chalcostibite CuSbS2 was studied in HSE06, where its unit cell volume equals 335.3 Å³, its number of formula units Z equals 4 and its volume per atom equals 20.95 Å³.
MoReS4 [Pm] was studied in PBE+D3(BJ), where its unit cell volume (Z = 1) equals 102.1 Å³.
Ru3Rh [Pm-3m] was studied in PET-OMat-S (machine-learned potential), where its unit cell volume (4 atoms) equals 55.36 Å³.
ZrMn6AlIn4Sn [P-6m2] was studied in r2SCAN, where its unit cell volume (13 atoms) equals 241.9 Å³.
Within PBEsol, HfIn2Sn [I-4m2] is found to have a cell volume V of 175.5 Å³ and a number of formula units Z of 2.
La2Ni3Si2 [C2/m] was studied in PBEsol, where its volume of the unit cell equals 242.4 Å³ and its number of formula units Z equals 2.
Within r2SCAN, CdPb2HgS3Se [Pm] is found to have a unit-cell volume of 245.2 Å³ and a number of formula units Z of 1.
CdS [R3m] was studied in LDA, where its conventional cell volume (hexagonal axes) equals 439.5 Å³ and its number of formula units Z equals 9.